alpha-BaZn₂As₂ (Pnma) was studied in r2SCAN + SOC (remark: The undoped crystal's own electrons and holes change the coefficient by 10 μV/K or more up to 10¹⁸ per cm³ at 600 K and up to 10¹⁹ at 900 K, and the second set's often at heavier doping and lower temperature too. Those values, of which some even have their sign reversed, hang on the gap, and on giving electrons and holes the same relaxation time. r2SCAN usually makes a gap too narrow. HSE06 gives these bands a gap of 0.72 eV), where its intrinsic carrier concentration at room temperature equals 6.8e+14 cm⁻³, its intrinsic carrier concentration at 600 K equals 2.4e+17 cm⁻³ and its intrinsic carrier concentration at 900 K equals 2.4e+18 cm⁻³.
TaMoN (P4/nmm) was studied in HSE06 + SOC, where its intrinsic carrier concentration at room temperature equals 5.3e+21 cm⁻³, its intrinsic carrier concentration at 600 K equals 5.3e+21 cm⁻³ and its intrinsic carrier concentration at 900 K equals 5.4e+21 cm⁻³.
Within HSE, TbAs (Fm-3m) is found to have an intrinsic carrier concentration at room temperature of 2.7e+20 cm⁻³, an intrinsic carrier concentration at 600 K of 2.8e+20 cm⁻³ and an intrinsic carrier concentration at 900 K of 3e+20 cm⁻³.
Zr₂TlC (zirconium thallium carbide) (P6₃/mmc) was studied in r2SCAN + SOC (remark: The undoped crystal's own electrons and holes change the coefficient by 10 μV/K or more up to 10²¹ per cm³ at 300 K, up to 10²¹ at 600 K and up to 10²¹ at 900 K, and the second set's often at heavier doping and lower temperature too. Those values hang on the overlap, and on giving electrons and holes the same relaxation time. r2SCAN can close a real gap. HSE06 gives these bands no gap), where its intrinsic carrier concentration at room temperature equals 7.6e+21 cm⁻³, its intrinsic carrier concentration at 600 K equals 7.6e+21 cm⁻³ and its intrinsic carrier concentration at 900 K equals 7.6e+21 cm⁻³.
Bi2Te3-type indium(III) telluride was studied in HSE06 + SOC, where its intrinsic carrier concentration at room temperature equals 6.4e+20 cm⁻³, its intrinsic carrier concentration at 600 K equals 6.6e+20 cm⁻³ and its intrinsic carrier concentration at 900 K equals 7e+20 cm⁻³.